r2SCAN+U run on LaFe2SnO6 (P1) finished: molar heat capacity at constant volume at 50 K = 31 J/(mol K), molar heat capacity at constant volume at 100 K = 83 J/(mol K), molar heat capacity at constant volume at 200 K = 161 J/(mol K), molar heat capacity at constant volume at 298 K = 199 J/(mol K), molar heat capacity at constant volume at 600 K = 235 J/(mol K), molar heat capacity at constant volume at 1000 K = 244 J/(mol K)